DFT results

We ran r²SCAN on NpRbO$_{3}$ (space group #221) and found that its calculated density is 7.69 g/cm3, its energy relative to competing phases is 53 meV per atom, its atomisation energy per atom is 5.67 eV atom⁻¹ and its DOS at E$_{F}$ is 0.11 per eV per atom.
When NbSe$_{2}$ (space group #12) is calculated with r²SCAN+D3(BJ), the calculated density is 6.366 g/cm3, the average nearest-neighbour interatomic distance is 2.598 Å, the a-axis lattice constant is 6.032 Å, the lattice constant b is 3.481 Å, the cell length c is 6.231 Å and the angle β between the conventional lattice vectors a and c is 90.12 °. Experimentally, NbSe2 (P63/mmc) has a density of 6.3 g/cm³.